Simulation summary

[r2SCAN meta-GGA] hexagonal Ca3RhIn3Sn2 in P-62m, no. 189, Mössbauer signal from 119Sn nuclei: tin isomer shift referenced to SnO2 or CaSnO3 = 1.99 mm/s, quadrupolar splitting for Sn = 1.82 mm/s, Vzz(Sn) = -22.0 ×10²¹ V/m², (Vxx − Vyy)/Vzz at the Sn site = 0.00
[r2SCAN meta-GGA] tetragonal La2Au3Ga4Sn in P-4m2, no. 115, Mössbauer signal from 119Sn nuclei: tin isomer shift referenced to SnO2 or CaSnO3 = 1.99 mm/s, quadrupolar splitting for Sn = 1.29 mm/s, Vzz(Sn) = -15.6 ×10²¹ V/m², (Vxx − Vyy)/Vzz at the Sn site = 0.00
[r2SCAN meta-GGA] tetragonal Pt9Zn2Sn in P4/mmm, no. 123, Mössbauer signal from 119Sn nuclei: tin isomer shift referenced to SnO2 or CaSnO3 = 1.46 mm/s, quadrupolar splitting for Sn = -0.19 mm/s, Vzz(Sn) = 2.32 ×10²¹ V/m², (Vxx − Vyy)/Vzz at the Sn site = 0.00
[r2SCAN meta-GGA] monoclinic Li2Sn(OH)6 in P21/c, no. 14, Mössbauer signal from 119Sn nuclei: tin isomer shift referenced to SnO2 or CaSnO3 = 0.06 mm/s, quadrupolar splitting for Sn = -0.29 mm/s, Vzz(Sn) = 3.48 ×10²¹ V/m², (Vxx − Vyy)/Vzz at the Sn site = 0.36
[r2SCAN meta-GGA] tetragonal GaSn2Ge in I-42d, no. 122, Mössbauer signal from 119Sn nuclei: tin isomer shift referenced to SnO2 or CaSnO3 = 2.06 mm/s, quadrupolar splitting for Sn = -0.39 mm/s, Vzz(Sn) = 4.53 ×10²¹ V/m², (Vxx − Vyy)/Vzz at the Sn site = 0.44